{"formula": "tetragonal Al9Sc2Y", "sg": "P4/mmm", "xc": "r²SCAN", "Re(ε) at 633 nm": 9.7, "imaginary permittivity ε″ at 633 nm": 35}
{"formula": "tetragonal In4CuIr", "sg": "I4/mcm", "xc": "r²SCAN", "avg. Bader charge (Ir) [e]": -1.31, "avg. Bader charge (Cu) [e]": -0.06, "avg. Bader charge (In) [e]": 0.34}
{"formula": "trigonal Mg2Hg2Sr3P4", "sg": "P-3m1", "xc": "HSE06", "lowest zone-center optical phonon frequency (negative if imaginary) [cm-1]": 42.50}
{"formula": "tetragonal Sn2PdSc", "sg": "I4/mmm", "xc": "r²SCAN", "width of the hyperbolic region [eV]": 0.00, "⟨ε2^inter⟩ (800–2500 nm)": 49}
{"formula": "trigonal MoSeS", "sg": "P-3m1", "case": "evaluated at temperature T = 300 K", "xc": "r2SCAN+rVV10", "lattice thermal conductivity [W/(m·K)]": 45, "isotopically pure lattice thermal conductivity [W/(m·K)]": 51, "κ_lat (grain size 100 nm) [W/(m·K)]": 19, "thermal diffusivity of the lattice [mm²/s]": 24, "CV [MJ/(m³ K)]": 1.88, "anharmonic linewidth/frequency (heat-capacity-weighted, %)": 0.24}
{"formula": "orthorhombic SbN2F5", "sg": "Immm", "case": "n-type carriers", "xc": "HSE06+SOC", "maximum power factor divided by relaxation time at 300 K [×10¹⁰ W/(m K² s)]": 5.2, "maximum power factor divided by relaxation time at 600 K [×10¹⁰ W/(m K² s)]": 14, "maximum power factor divided by relaxation time at 900 K [×10¹⁰ W/(m K² s)]": 24}
{"formula": "monoclinic Zn2Hg2TeSe3", "sg": "C2", "xc": "strained cells' levels (r2SCAN, without spin-orbit coupling)", "valence-band deformation potential [eV]": 2.7}
{"formula": "P4/mmm NbRu(101)/Fd-3m LaMg2(110)", "xc": "r2SCAN+rVV10", "separation work [J m⁻²]": 2.72, "closest atomic contact across the interface [Å]": 2.67, "CPD [eV]": 0.74}
{"formula": "cubic PtFeTiLi", "sg": "F-43m", "case": "(110) facet, thickness t = 8.3 Å", "xc": "PBEsol", "DOS near EF (about ±0.2 eV) [states/eV per atom]": 0.912, "spin polarisation in the vicinity of the Fermi level [%]": -54.48, "maximum local spin moment [μ_B]": 2.505}
{"formula": "I41/amd Mo2N(100) on Fm-3m BaF2(111)", "xc": "r2SCAN+rVV10", "remark": "this method failed a lab check: work of separation", "separation work [J m⁻²]": 0.74}
{"formula": "CaCoNi", "sg": "Imma", "xc": "r²SCAN", "Fermi-level DOS projected onto Ca 3d orbitals (per eV per Ca atom)": 0.22, "Fermi-level DOS projected onto Ni 3d orbitals (per eV per Ni atom)": 0.36, "Fermi-level DOS projected onto Co 3d orbitals (per eV per Co atom)": 0.82}
{"formula": "triclinic Fe2Mn13", "sg": "P-1", "xc": "r²SCAN", "elastic constant C45 [GPa]": -15.3, "elastic constant C46 [GPa]": -3.6, "elastic constant C56 [GPa]": 4.6}
{"formula": "orthorhombic Bi2CdCa2", "sg": "Cmc2_1", "xc": "r²SCAN", "hole eff. mass (directional harmonic avg.) [mₑ]": 0.102, "shear modulus (VRH average) [GPa]": 19.09, "polycrystalline Young's modulus (Hill) [GPa]": 47.71, "Poisson's ratio from the Hill-averaged bulk and shear moduli": 0.250, "longitudinal sound velocity vl (polycrystalline) [km/s]": 2.981}
{"formula": "orthorhombic BaGe", "sg": "Cmcm", "case": "n-type carriers", "xc": "r2SCAN+SOC", "remark": "The undoped crystal's own electrons and holes change the coefficient by 10 μV/K or more up to 10²¹ per cm³ at 300 K, up to 10²¹ at 600 K and up to 10²¹ at 900 K, and the second set's often at heavier doping and lower temperature too. Those values hang on the overlap, and on giving electrons and holes the same relaxation time. r2SCAN can close a real gap. HSE06 gives these bands no gap", "absolute Seebeck coefficient S(T = 900 K) at doping level N = 1e+18 cm⁻³ [μV K⁻¹]": -19, "absolute Seebeck coefficient S(T = 900 K) at doping level N = 1e+19 cm⁻³ [μV K⁻¹]": -20, "absolute Seebeck coefficient S(T = 900 K) at doping level N = 1e+20 cm⁻³ [μV K⁻¹]": -23, "absolute Seebeck coefficient S(T = 900 K) at doping level N = 1e+21 cm⁻³ [μV K⁻¹]": -48}
{"formula": "monoclinic La6Sb5Se", "sg": "C2/m", "xc": "r2SCAN+rVV10", "E_f [eV per atom]": -1.66}
{"formula": "Hg2SnBr8", "sg": "C2/m", "xc": "r2SCAN+rVV10", "E_above_hull [meV per atom]": 74, "cohesion energy [eV per atom]": 2.09, "density [g/cm^3]": 5.33, "DFT+SOC formation energy [eV per atom]": -0.557}
{"formula": "hexagonal IrLaAs", "sg": "P6_3/mmc", "xc": "r²SCAN", "⟨ε2^inter⟩ (800–2500 nm)": 25}
{"formula": "Lu6WO12", "sg": "R-3", "xc": "HSE06", "optical dielectric constant": 4.06, "index of refraction": 2.02, "birefringence Δn": 0.043, "optical reflectivity at photon energies below Eg": 0.114, "high-frequency polarizability α∞ [Å³ per formula unit]": 29.3}
{"formula": "cubic MoCu3S4", "sg": "P-43m", "xc": "r²SCAN", "Re(ε) at 633 nm": 7.9, "imaginary permittivity ε″ at 633 nm": 3.6}
{"formula": "orthorhombic InBiBa2S5", "sg": "Cmc2_1", "case": "evaluated at temperature T = 600 K", "xc": "r2SCAN+rVV10", "median group speed of heat-carrying modes in the direction of best heat conduction [km/s]": 1.4, "median heat-carrier lifetime in the most thermally conductive direction [ps]": 4.0}
{"formula": "defect chalcopyrite Ga2CdSe4", "sg": "I-4", "xc": "r2SCAN and r2SCAN+rVV10", "remark": "signs depend on the cell's orientation", "41 component of the linear electro-optic tensor r [pm/V]": 3.88, "63 component of the linear electro-optic tensor r [pm/V]": 3.17, "13 component of the linear electro-optic tensor r [pm/V]": 0.71, "51 component of the linear electro-optic tensor r [pm/V]": 0.64}
{"formula": "orthorhombic InSiAs", "sg": "Imm2", "case": "temperature: 300", "xc": "Boltzmann equation in the hybrid HSE06", "average lattice thermal conductivity at 300 K from the Boltzmann transport equation (HSE06) [W/(m·K)]": 18.93, "lattice thermal conductivity along the least conductive direction at 300 K (BTE, HSE06) [W/(m·K)]": 15.20, "ratio of largest to smallest principal lattice thermal conductivity at 300 K from the phonon Boltzmann equation at the HSE06 level": 1.56, "avg. phonon linewidth/frequency (300 K, BTE, HSE06) [%]": 0.53, "HSE06 BTE fraction of phonon thermal conductivity arising from intermode tunneling at 300 K [%]": 0.22}
{"formula": "orthorhombic AuCu3", "sg": "Pmmn", "xc": "r²SCAN", "imaginary dielectric function ε2 (interband only) at 0.5 eV": 82, "imaginary dielectric function ε2 (interband only) at 0.75 eV": 17, "imaginary dielectric function ε2 (interband only) at 1 eV": 6.7, "imaginary dielectric function ε2 (interband only) at 1.25 eV": 4.2, "imaginary dielectric function ε2 (interband only) at 1.5 eV": 4.6, "imaginary dielectric function ε2 (interband only) at 2 eV": 12}
{"formula": "rhombohedral TaGdC2", "sg": "R-3m", "xc": "r²SCAN", "intraband plasma frequency [eV]": 2.89, "rms electron group velocity at EF [×10⁵ m/s]": 5.46, "product of electrical resistivity ρ and carrier mean free path λ [×10⁻¹⁶ Ω m²]": 33.4, "smallest principal plasma frequency [eV]": 2.34, "maximum Drude plasma frequency [eV]": 3.13, "ρλ product along the best axis [×10⁻¹⁶ Ω m²]": 28.8}